When Sr2PdGe3 (No. 69) is calculated with r²SCAN, the states at the Fermi level per eV per atom of its element (Sr 4d) is 0.31, the states at the Fermi level per eV per atom of its element (Pd 4d) is 0.25, the states at the Fermi level per eV per atom of its element (Ge 4s) is 0.013 and the states at the Fermi level per eV per atom of its element (Ge 4p) is 0.38.
When GdSiO (No. 166) is calculated with r²SCAN, the shear modulus is 66.9 GPa, the Young's modulus is 167 GPa, the Poisson ratio is 0.24, the density is 6.25 g/cm³, the hydrostatic bulk modulus is 108 GPa and the universal anisotropy index is 0.08.
We ran r2SCAN+U on SrGeVO5 (No. 15) and found that its bulk modulus is 130 GPa.
We ran r2SCAN+rVV10 with HSE06 band edges on Eu incorporated on the Ag sublattice in AgGaSiSe4 (No. 82) and found that its transition level above valence band (+1/-1) is 1.97 eV and its transition level below conduction band (+1/-1) is 0.67 eV.
When Cu2MgSnTe4 (I-4) is calculated with HSE, the calculated least direct gap is 0.80 eV, the calculated band gap with spin-orbit coupling is 0.50 eV and the calculated least direct gap with spin-orbit coupling is 0.56 eV.
We ran r²SCAN on CaPd4ZnAl2 (No. 166) and found that its mean Bader basin volume (Ca) is 13.7 Å³, its mean Bader basin volume (Pd) is 23.2 Å³, its mean Bader basin volume (Zn) is 10.7 Å³ and its mean Bader basin volume (Al) is 8.7 Å³.
When TiPdCu (No. 62) is calculated with r²SCAN, the states at the Fermi level per eV per atom of its element (Ti 3d) is 0.82, the states at the Fermi level per eV per atom of its element (Pd 4d) is 0.087 and the states at the Fermi level per eV per atom of its element (Cu 3d) is 0.071.
When Ni5ZnSb (No. 123) is calculated with r²SCAN, the mean Bader basin volume (Ni) is 12.0 Å³, the mean Bader basin volume (Zn) is 10.4 Å³ and the mean Bader basin volume (Sb) is 20.0 Å³.
When Rb2TaSBr5 (No. 107) is calculated with r2SCAN+rVV10, the energy above hull is 0.0 meV/atom, the cohesive energy is 3.79 eV/atom, the density is 4.64 g/cm³ and the formation energy with spin-orbit coupling is -1.515 eV/atom.
We ran r²SCAN on Mg2AgInSe4 (I-42m) (+1.5% biaxial strain in the (100) plane, other dimensions held) and found that its lowest optical phonon at the zone centre (negative if imaginary) is 49.07 cm⁻¹, its mean electronic relative permittivity is 5.593 and its long-wavelength refractive index (mean over directions) is 2.365.
We ran HSE06 + spin-orbit coupling on CaIr2B2 (Fddd) and found that its undoped Seebeck coefficient (c, 300 K) is 27 μV/K, its undoped Seebeck coefficient (c, 600 K) is 53 μV/K and its undoped Seebeck coefficient (c, 900 K) is 74 μV/K.
When SrHfF6 (Cmme) is calculated with r²SCAN (remark: has imaginary modes), the static dielectric constant is 10.1.
We ran r2SCAN+rVV10 on Fr2Cl13 (No. 2) and found that its states at Fermi level with spin-orbit coupling is 0.08 per eV per atom.
When NaPdH3 (No. 221) is calculated with r²SCAN, the volume is 9.2 Å³/atom.
When Ba4GeS5 (I4) (at 2 GPa) is calculated with r²SCAN, the lattice constant a is 9.751 Å, the lattice constant c is 6.281 Å, the density is 4.350 g/cm³, the mean distance to the nearest neighbour is 2.884 Å and the mean distance from the Ba site to its 6 nearest neighbours is 3.138 Å.
When Ni2Be3Si (No. 164) is calculated with r²SCAN, the shear modulus is 84.9 GPa and the Young's modulus is 221 GPa.
We ran DFT-LDA on Hg3Ag (No. 25) (remark: doubtful: it includes the strain energy of another functional's geometry) and found that its formation energy is 0.08 eV/atom.
We ran HSE on CaMg2WO6 (No. 146) and found that its electronic permittivity is 3.64, its refractive index is 1.91, its birefringence is 0.035, its reflectance below the gap is 0.098 and its electronic polarisability is 12.8 Å³ per formula unit.
We ran DFT-LDA on Bi2S2Se (No. 71) (remark: doubtful) and found that its hole mass (harmonic mean over directions) is 0.189 m_e.
When the (100) face of C4H6O7Sr (No. 4) (top layer O, then half a plane of H and H, from the bulk band edges) is calculated with HSE, the surface electron affinity is 1.26 eV.
We ran r2SCAN + spin-orbit coupling on hole transport in Ba3Sc2TeO9 (No. 186) and found that its Seebeck coefficient at 900 K (doping 1e+18 per cm³) is 830 μV/K, its Seebeck coefficient at 900 K (doping 1e+19 per cm³) is 632 μV/K, its Seebeck coefficient at 900 K (doping 1e+20 per cm³) is 435 μV/K and its Seebeck coefficient at 900 K (doping 1e+21 per cm³) is 244 μV/K.
When Ge incorporated on the In site in amorphous In40O60 (mean across sites) is calculated with r²SCAN (remark: the same calculation in HSE06 failed its lab check; a learned potential made the glass; only 1 of 6 sites gave a value), the transition level above valence band (+1/0) is 2.23 eV, the transition level above valence band (0/-1) is 1.28 eV and the transition level above valence band (+1/-1) is 1.76 eV.
When interstitial Br in LiSr2(CN2)Br3 (No. 227) (Δμ at the growth limit of lowest defect ΔHf) is calculated with r2SCAN with HSE06 band edges, the formation energy with Fermi level at valence band top (charge +1) is 3.06 eV, the formation energy with Fermi level at valence band top (charge 0) is 4.28 eV and the formation energy with Fermi level at valence band top (charge -1) is 5.50 eV.
When amorphous Se36Ge35Te29 is calculated with r2SCAN+rVV10 (remark: a learned potential made the glass; its conductivities tend to be high), the Cahill-Pohl minimum thermal conductivity at 300 K is 0.27 W/(m K), the Cahill-Pohl minimum thermal conductivity at high temperature is 0.27 W/(m K), the longitudinal speed of sound is 2.33 km/s and the transverse speed of sound is 1.27 km/s.